Computed values

1. Na4ZnP2 in R-3m: r²SCAN+rVV10 volume of the unit cell (hexagonal axes) 514.7 Å³, number of formula units Z 3
2. NaCuPd2O4 in P4_2/mmc: DFT (r2SCAN) volume of the unit cell (16 atoms) 173.8 Å³
3. BaCu2O2 in I4_1/amd: PET-OMAD-S (machine-learned potential) volume of the unit cell (Z = 4) 322.8 Å³
4. Pd5Se2 in C2/c: DFT (PBEsol) volume of the unit cell 443.5 Å³, number of atoms in the cell 28, volume per atom 15.84 Å³
5. CmB2 in P6/mmm: DFT (r2SCAN) volume of the unit cell (3 atoms) 37.50 Å³
6. Ag4Mg5Al in P4/mmm: MACE-MPA-0 (machine-learned potential) volume of the unit cell (10 atoms) 186.7 Å³, volume per atom 18.67 Å³
7. SrNb2O6 in C2/c: hybrid DFT (HSE06) volume of the unit cell 464.0 Å³, number of atoms in the cell 36
8. Pd4NiAgSn2 in Pmmm: hybrid DFT (HSE06) volume of the unit cell 126.6 Å³, number of formula units Z 1, volume per atom 15.83 Å³
9. IrSn2 in Fm-3m: DFT (PBE) volume of the unit cell 265.0 Å³, number of atoms in the cell 12, volume per atom 22.08 Å³
10. LiSrSb in F-43m: DFT (r2SCAN) volume of the unit cell 407.9 Å³, number of atoms in the cell 12
11. Ba2Cu in Amm2: DFT (r2SCAN) volume of the unit cell 259.8 Å³, number of atoms in the cell 6, volume per atom 43.30 Å³
12. YPu3Te4 in Cmmm: r²SCAN+rVV10 volume of the unit cell (16 atoms) 490.7 Å³
13. scheelite-type PbMoO4: PET-OMat-S (machine-learned potential) volume of the unit cell 372.3 Å³, number of atoms in the cell 24
14. CaFeOSe in Pnma: r²SCANh volume of the unit cell 302.4 Å³, number of formula units Z 4, volume per atom 18.90 Å³
15. SnSiSe3 in P2_1/c: r²SCAN+rVV10 volume of the unit cell (20 atoms) 550.8 Å³
16. LaNi2AsO6 in P1: r²SCAN+U+rVV10 volume of the unit cell (20 atoms) 242.8 Å³
17. Cu2Sn in P-3m1: PBEsol+D3 volume of the unit cell 88.88 Å³, number of atoms in the cell 6
18. Bi2SbTe3 in P-3m1: DFT (r2SCAN) volume of the unit cell 426.2 Å³, number of formula units Z 2
19. PbSb2O6-type SrSb2O6 in P-31m: r²SCAN+U volume of the unit cell 130.9 Å³, number of atoms in the cell 9
20. LiSmSe2 in R-3m: DFT (PBEsol) volume of the unit cell (hexagonal axes) 278.5 Å³, number of formula units Z 3
21. Al32BiAs31 in P-43m: r²SCANh volume of the unit cell 1472 Å³, number of formula units Z 1
22. Th2CoNiSi4 in Amm2: DFT (r2SCAN) volume of the unit cell 276.0 Å³, number of formula units Z 2, volume per atom 17.25 Å³
23. LiAlO2 in R-3m: SevenNet-l3i5+D3(BJ) (machine-learned potential) volume of the unit cell (hexagonal axes) 116.6 Å³, number of formula units Z 3
24. hcp Zn: DFT (PBE) volume of the unit cell (2 atoms) 30.50 Å³, volume per atom 15.25 Å³